DFT results

compound, space group, method, remark, result
A15 V3Ga, Pm-3n, PET-OMAD-S (machine-learned potential), -, volume of the conventional unit cell 105.2 Å³; number of formula units Z 2
β-Ni₃Sb, -, PET-OMat-S (machine-learned potential), -, cell volume (16 atoms) 207.0 Å³
rhombohedral Ge₃Bi₂Te₆, R3m, r²SCAN+rVV10, -, "unit cell volume (hexagonal axes, Z = 3) 1007 Å³"
triclinic SnHgAgLiS₃Te, P1, HSE06, -, unit cell volume (Z = 1) 207.1 Å³
CsLiF2, I-42d, r²SCAN+rVV10, -, unit cell volume 270.1 Å³; number of formula units Z 4; volume per atom 16.88 Å³
tetragonal Zn₂Zr₇HfMg₂, I4mm, r²SCAN+SOC, -, volume of the conventional unit cell 521.7 Å³; number of formula units Z 2; volume per atom 21.74 Å³
trigonal tellurium, P3₂21, LDA, -, cell volume V 94.31 Å³; number of atoms in the cell 3
monoclinic AlInCu₂O₄, P2/m, SevenNet-l3i5 (machine-learned potential), -, unit cell volume 97.09 Å³; number of formula units Z 1
Na4Mg2SeS3, Fmm2, PBEsol+D3(BJ), -, volume of the conventional unit cell 975.0 Å³; number of formula units Z 4
4H-tin disulfide, P6₃mc, PET-OMAD-S+D3(BJ) (machine-learned potential), -, cell volume V 126.7 Å³; number of formula units Z 2
orthorhombic ReMoW₂Se₈, Pmm2, LDA, -, cell volume 233.3 Å³; number of atoms in the cell 12
Mn, Im-3m, optB88-vdW, not the ground state, volume of the unit cell (2 atoms) 21.56 Å³; volume per atom 10.78 Å³
trigonal Mo₃VSe₅Te₃, P3m1, rev-vdW-DF2, -, unit cell volume 265.8 Å³; number of atoms in the cell 12; volume per atom 22.15 Å³
In3Ga2P2Sb3, R3m, PBEsol, -, "cell volume V (hexagonal axes, 30 atoms) 855.7 Å³; volume per atom 28.52 Å³"
tetragonal CuPd₂Ta, I4/mmm, r²SCAN, -, volume of the conventional unit cell (Z = 2) 116.1 Å³; volume per atom 14.51 Å³
hexagonal SiPb, P6₃/mmc, r²SCAN, -, conventional cell volume 100.3 Å³; number of formula units Z 2; volume per atom 25.08 Å³
orthorhombic W₆Nb, Fmmm, r²SCAN, -, cell volume 453.7 Å³; number of atoms in the cell 28
tetragonal Cd₄Mg₂Sr, I4/mmm, r²SCAN, -, cell volume (14 atoms) 334.5 Å³; volume per atom 23.89 Å³
orthorhombic ordered GaP₀.₂₅As₀.₂₅Sb₀.₅, Pmm2, LDA, -, volume of the conventional unit cell (8 atoms) 193.6 Å³; volume per atom 24.20 Å³
tetragonal WCoSi₂, P4/mmm, r²SCAN, -, volume of the conventional unit cell (4 atoms) 49.52 Å³; volume per atom 12.38 Å³
MnCo2Al3, Cmmm, HSE06, not the ground state, conventional cell volume (12 atoms) 151.8 Å³
tetragonal Ni₂SrGe₂, I4/mmm, r²SCAN, -, conventional cell volume 178.3 Å³; number of atoms in the cell 10; volume per atom 17.83 Å³
monoclinic GaB₃N₄, Pm, GFN1-xTB (tight binding), -, unit cell volume 65.77 Å³; number of atoms in the cell 8
trigonal NiPtBa₆, P-31c, PBEsol, -, volume of the unit cell (Z = 2) 724.2 Å³